Simulation summary

At the AM05 level, AuKBr2 (#194) (in the unit cell of KAuCl2) (remark: without LO-TO splitting) shows a highest optical phonon frequency at Γ of 275 1/cm.

At the r2SCAN level, Ga3V2Ti (#65) (+2.4% strain along [010], no Poisson relaxation) (remark: without LO-TO splitting) shows a highest optical phonon frequency at Γ of 311 1/cm.

At the SevenNet-l3i5+D3(BJ) (machine-learned potential) level, Hf2TeOH2Br2 (#6) (remark: without LO-TO splitting) shows a highest optical phonon frequency at Γ of 1934 1/cm.

At the PBEsol level, Al4Pt5Mg (#123) (remark: without LO-TO splitting) shows a highest optical phonon frequency at Γ of 338 1/cm.

According to r²SCAN+rVV10, Ba3O (#67) (remark: has imaginary modes; without LO-TO splitting) has a highest optical phonon frequency at Γ of 409 1/cm.

According to r2SCAN, InBiF4 (#141) (remark: has imaginary modes; without LO-TO splitting) has a highest optical phonon frequency at Γ of 393 1/cm.

At the MACE-MPA-0 (machine-learned potential) level, Ir2RuCr (#123) (remark: without LO-TO splitting) shows a highest optical phonon frequency at Γ of 217 1/cm.

According to MACE-MPA-0 (machine-learned potential), Nb2V2Si3 (C2/m) (remark: without LO-TO splitting) has a highest optical phonon frequency at Γ of 335 1/cm.